Calculated properties

Compound	Space group	Theory	Result
HgZnPb2As4	I-4	PET-OMat-S (machine-learned potential)	unit cell volume 472.9 Å³; number of formula units Z 2
LiIr4Al3	Im-3m	r²SCAN	unit cell volume 208.5 Å³; number of atoms in the cell 16
BiCuInSe4	#166	r2SCAN+rVV10	unit cell volume (hexagonal axes) 1048 Å³; number of formula units Z 6; volume per atom 24.96 Å³
PuP	Fm-3m	r²SCAN	cell volume V 187.6 Å³; number of formula units Z 4